## Sc2CoPdGa4 intermetallic (Amm2, no. 38)
DFT-r2SCAN results
Vzz at the Co nucleus: -3.96 ×10²¹ V/m²
cobalt electric field gradient (EFG) asymmetry parameter: 0.99
Co quadrupolar coupling constant CQ (absolute value): 40.2 MHz
position of the highest-frequency peak in the cobalt NQR spectrum: 7.71 MHz
Vzz at the Pd nucleus: 4.96 ×10²¹ V/m²
palladium electric field gradient (EFG) asymmetry parameter: 0.02

## barium vanadium oxide BaV8O21 (P-1, no. 2), interstitial Ba, under the most favorable growth conditions for the defect
r2SCAN with HSE06 band edges results
remark: further charges may be stable
formation energy (charge +2, Fermi level at VBM): -4.40 eV
formation energy (charge +1, Fermi level at VBM): -2.17 eV
formation energy (charge 0, Fermi level at VBM): 0.20 eV

## iron ruthenium oxide FeRuO4 (I4_1md, no. 109)
r2SCAN+U results
mean on-site force constant Φii of Fe: 209 N/m
mean on-site force constant Φii of Ru: 491 N/m
mean on-site force constant Φii of O: 218 N/m

## Yb(OH)2Cl (P21/m)
r2SCAN+rVV10 results
modulus of elasticity in shear: 34.2 GPa
elastic modulus: 86.9 GPa
Poisson's ratio: 0.27
D_calc: 5.94 g cm⁻³
bulk modulus B: 58.6 GPa
elastic anisotropy index Aᵁ: 1.9

## Pd6GaBi intermetallic (P4/mmm, no. 123)
DFT-r2SCAN results
colour parameter L*: 86
CIE a*: 0.00
CIELAB b* (+ yellow, − blue): 1
C*ab: 1

## red lead (Pb3O4)
DFT-r2SCAN results
F_vib(50 K): 45 meV atom⁻¹
F_vib(100 K): 41 meV atom⁻¹
F_vib(200 K): 23 meV atom⁻¹
F_vib(298 K): -4 meV atom⁻¹
F_vib(600 K): -128 meV atom⁻¹
F_vib(1000 K): -348 meV atom⁻¹

## CdInPd3Si (R3m)
AM05 results
DOS within ~0.4 eV of EF: 0.416 states/eV per atom

## Sb2TeS2 (R3m, no. 160)
HSE06 + SOC results
undoped Seebeck coefficient at 900 K: 59 μV K⁻¹

## wolframite-structured magnesium tungstate (−111)–silver(111) interface
r2SCAN+rVV10 with HSE06 band edges results
n-type barrier height: 0.79 eV

## C14H14ClNO2S (P-1)
r2SCAN+rVV10 shifted to the HSE06 gap results
long-wavelength index of refraction: 1.79
electronic part of the relative permittivity (εel): 3.19
refractive index n (λ = 589 nm): 1.83
long-wavelength Δn: 0.289
refractive-index anisotropy at 589 nm: 0.325
νd: 23

## P63/mmc SrCuAs(0001) on R-3c Al2O3(0001)
r2SCAN+rVV10 with HSE06 band edges results
valence-band edge of the film above that of the substrate: 5.67 eV
conduction-band edge of the film above that of the substrate: -2.00 eV

## Co2RuIr2 intermetallic (C2/m, no. 12)
DFT-r2SCAN results
highest spin moment in any atom-centred sphere: 1.80 Bohr magnetons

## HfZrTi2S8 (P3m1)
MACE-MPA-0+D3(BJ) (machine-learned potential) results
lowest q = 0 optical phonon frequency ν_opt (minus sign if imaginary): 18.41 cm⁻¹

## amorphous Ge33Te47Se20
r2SCAN+rVV10 results
remark: a learned potential made the glass
ε∞: 12.0
static relative permittivity: 18.0

## ZnCdTe2 (P-4m2), 3 + 3 superlattice
DFT-r2SCAN results
D_calc: 5.654 g cm⁻³
average nearest-neighbor distance: 2.732 Å
unit-cell edge length a: 4.464 Å
unit-cell parameter c: 19.15 Å
avg. distance from Cd to its 4 NNs: 2.818 Å
avg. distance from Zn to its 4 NNs: 2.673 Å

## lautite (CuAsS)
DFT-r2SCAN results
remark: without LO-TO splitting
highest optical phonon frequency at Γ: 370 cm⁻¹

## lithium niobium oxide Li6Nb2O7 (P-1, no. 2), vacancy on the O sublattice, Wyckoff position 2i (0.0, 0.48, 0.23), at the chemical potential limit that most favours the defect
r2SCAN with HSE06 band edges results
remark: further charges may be stable; By its imaginary polar vibration the perfect crystal would distort at 0 K, and these numbers are for the undistorted form
energy of defect formation with the Fermi level at the gap centre: 1.40 eV

## L12 Pd3Sn (Pm-3m, no. 221), (111)-plane biaxial strain: -3%
PET-OMAD-S (machine-learned potential) results
strain-induced change in total energy: 28.59 meV atom⁻¹
direction-averaged in-plane stress σip (positive for tension): -10.56 GPa

## Mg12InGa6 intermetallic (R-3, no. 148)
DFT-r2SCAN results
Drude plasma frequency: 5.21 eV
vF,rms: 7.97 ×10⁵ m/s
product of resistivity and mean free path: 15.3 ×10⁻¹⁶ Ω m²
plasma frequency along the direction where it is lowest: 5.15 eV
highest plasma frequency ωp in any direction: 5.33 eV
ρλ along the most favorable axis: 14.5 ×10⁻¹⁶ Ω m²

## Na2In3Br5 (C2/m)
MACE-MPA-0 (machine-learned potential) results
remark: without LO-TO splitting
highest optical phonon frequency at Γ: 147 cm⁻¹

## calcium rhodium hafnium oxide Ca2RhHfO6 (P2_1/c, no. 14)
DFT-r2SCAN results
calculated energy band gap: 0.00 eV

## Y8Pt3AsTe4 (R-3m, no. 166)
r2SCAN+rVV10 results
absorptive part ε2 of the interband dielectric function averaged from 800 to 2500 nm: 17

## MnF2 (Fm-3m)
r2SCAN+U results
energy above hull (E_hull): 27 meV atom⁻¹
D_calc: 4.46 g cm⁻³
measured: MnF2 (P42/mnm): density = 3.98 g/cm³ (given as specific gravity)

## Lu3Si7 (Cmmm)
DFT-HSE06 results
DOS within ~0.2 eV of EF: 0.199 states/eV per atom

## C11H13NO (P2_1, no. 4)
r2SCAN+rVV10 results
⟨q_Bader⟩(C): 0.14 e
⟨q_Bader⟩(H): 0.07 e
⟨q_Bader⟩(O): -1.17 e
⟨q_Bader⟩(N): -1.34 e

## TaNiGa intermetallic (P-62m, no. 189), (10-10) facet, 16.3 Å slab
HISS results
remark: doubtful: it includes the strain energy of another functional's geometry
surface energy: 3.05 J/m^2

## ScTi4Zn5 intermetallic (P4/mmm, no. 123)
DFT-r2SCAN results
dNN(Ti–Zn): 2.72 Å
dNN(Sc–Zn): 2.85 Å

## La4Bi2N2S (C2/m, no. 12)
r2SCAN+rVV10 results
⟨q_Bader⟩(La): 1.74 e
⟨q_Bader⟩(Bi): -1.12 e
⟨q_Bader⟩(N): -1.67 e
⟨q_Bader⟩(S): -1.37 e

## MgTe2O5 (Pbcn, no. 60), interstitial Mg, under the most favorable growth conditions for the defect
r2SCAN with HSE06 band edges results
remark: further charges may be stable
energy of defect formation with the Fermi level at the gap centre: 3.68 eV

## barium copper antimonide Ba2CuSb2 (C2/m, no. 12)
r2SCAN+rVV10 results
electron occupation of the 5p subshell per barium atom: 6.0
barium 5p band centre (filled states only, Fermi level at zero): -14.10 eV
electron occupation of the 3d subshell per copper atom: 9.8
copper 3d band centre (filled states only, Fermi level at zero): -3.22 eV
electron occupation of the 5s subshell per antimony atom: 1.8
antimony 5s band centre (filled states only, Fermi level at zero): -9.24 eV

## Hf2CrIn intermetallic (P4/mmm, no. 123)
DFT-r2SCAN results
DOS within ~0.2 eV of EF: 0.621 states/eV per atom
mean Fermi velocity ⟨vF⟩: 3.357 10⁵ m/s

## hexagonal silicon nitride (10-10)/orthorhombic tin sesquisulfide (001) stack
r2SCAN+rVV10 results
ideal work of separation: 0.73 J/m^2
smallest cross-interface atomic separation: 2.17 Å
interface dipole barrier: 0.69 eV